Computed values

SevenNet-l3i5 (machine-learned potential) run on Sc₂TiPt₃ (Immm) finished: B0 = 156 GPa
r2SCAN+rVV10 run on Ba₂InBiO (P2₁/m) finished: electron DOS mass mde = 0.22 mₑ, effective DOS Nc (T = 300 K) = 2.6e+18 cm^-3, E_CB2 − E_CB1 = 0.49 eV, hole effective mass = 0.50 mₑ, valence-band density-of-states effective mass = 1.3 mₑ, 300 K effective density of valence-band states NV = 3.6e+19 cm^-3
HSE06 hybrid DFT run on V₃Ni₂ (C2/c) finished: density of electronic states g(E) within roughly 0.4 eV on either side of the Fermi level = 0.750 states/eV per atom
r2SCAN+U run on Mn₅Fe(PO₄)₆ (P1) finished: μ_0M_s = 0.027 T
r2SCAN+U run on Sr3Mn2ScO9 (P-3m1) finished: principal component of the electric field gradient at the manganese site = -0.09 ×10²¹ V/m², (Vxx − Vyy)/Vzz at the Mn site = 0.00, magnitude of e²qQ/h at the Mn site = 0.702 MHz, Mn NQR frequency ν_NQR (highest line) = 0.211 MHz, principal component of the electric field gradient at the scandium site = -0.39 ×10²¹ V/m², (Vxx − Vyy)/Vzz at the Sc site = 0.00
r2SCAN + spin-orbit coupling run on β-magnesium silver antimonide (remark: The undoped crystal's own electrons and holes change the coefficient by 10 μV/K or more up to 10²¹ per cm³ at 300 K, up to 10²¹ at 600 K and up to 10²¹ at 900 K, and the second set's often at heavier doping and lower temperature too. Those values hang on the overlap, and on giving electrons and holes the same relaxation time. r2SCAN can close a real gap. HSE06 gives these bands no gap) finished: σ/τ at zero doping and T = 300 K = 85 ×10¹⁸ per Ω m s, σ/τ at zero doping and T = 600 K = 86 ×10¹⁸ per Ω m s, σ/τ at zero doping and T = 900 K = 89 ×10¹⁸ per Ω m s
HSE06 hybrid DFT run on RbOsF₆ (R3̄) finished: computed VBM–CBM gap = 3.83 eV
r2SCAN+U run on U₃O₇S (Pm) finished: atomic volume = 16.3 Å3/atom